Simulation summary

Calculations on K4MgCl6 in R-3c, no. 167 with hybrid DFT (HSE06) yield a computed direct gap Eg^dir of 6.52 eV and a computed band-gap energy (incl. SOC) of 6.49 eV.
Calculations on Mg3IrO6 in R-3, no. 148 (calculated at 600 K) with DFT (r2SCAN) yield a median MFP of heat-carrying phonons of 17 nm, a thermal-conductivity-weighted median phonon group velocity of 3.3 km/s and a thermal-conductivity-weighted median phonon lifetime of 4.7 ps.
Calculations on MnFeB2 in P21/m (double counting: fixed, bands: pbesol, kelvin: 600) with PBEsol+DMFT at 600 K with a fixed double counting yield a relative DMFT spectral weight of the magnetic ions at the poorer gap edge (taken as 0 for no gap or a gap set by a wide band) of 0.00 %.
With DFT (r2SCAN), we obtain for Na4LiPa3S8 in R-3m, no. 166 a magnetic moment at the Pa site of 1.03 μB.
With DFT (r2SCAN), we obtain for SnV6O12(01-12) surface in R-3, no. 148 a surface energy per unit area of 1.12 J/m².
Calculations on SrS in P63/mmc, no. 194 with DFT (r2SCAN) yield a computed direct gap Eg^dir of 2.73 eV. In the lab, SrS (NaCl structure, Fm-3m) shows a smallest direct gap of 4.83 eV (2 K, at X).
Calculations on Fe5Pt6Mn in Cmmm, no. 65 with DFT (r2SCAN) yield a formation energy from the elements of -0.38 eV per atom.
Calculations on monoclinic AgSCN(1 0 -1) surface (terminated by half a plane of Ag2N2, with C beneath, from the bulk band edges) with DFT (r2SCAN) yield an E_vac − E_CBM of 3.00 eV.
With DFT (r2SCAN), we obtain for Cu4AuIn in F-43m, no. 216 a N(EF) with SOC of 0.33 per eV per atom.
Calculations on largely disordered La3Cu/a-Al2O3, with 4.5 O/nm² at the interface with r²SCAN with HSE06 band edges (remark: a learned potential made the glass; doubtful) yield a ΦBp of 5.284 eV.
Calculations on Sr3N2 in C2/m, no. 12 (-1.5% [100] uniaxial strain) with DFT (PBEsol) yield a computed min. direct gap of 0.903 eV.
Calculations on CsCeZnTe3 in Cmcm, no. 63 with r²SCAN+rVV10 yield a largest magnetic moment from the spin density integrated over an atomic sphere of 1.05 μB.
Calculations on SrFeSbO5 in C2/c, no. 15 with r²SCAN+U (remark: elastically unstable) yield an elastic constant C46 of 33.0 GPa.
Calculations on WMoO5 in Pc, no. 7 with r²SCAN+rVV10 yield a formation energy from the elements of -2.23 eV per atom.
With r²SCAN+rVV10, we obtain for BaAgP (0001) grown on Sm2O2Te (101), fit 3 an interfacial work of separation of 1.30 J/m², a shortest interatomic distance across the interface of 2.53 Å and an interface dipole of -0.559 eV.
With DFT (r2SCAN), we obtain for Zn4SSe3 in Pmn21 a volume per atom of 21.9 A^3/atom.